DFT results

Q: What does rev-vdW-DF2 give for SnPtSSe3 in Pm?
A: The unit cell volume is 273.1 Å³ and the number of atoms in the cell is 12.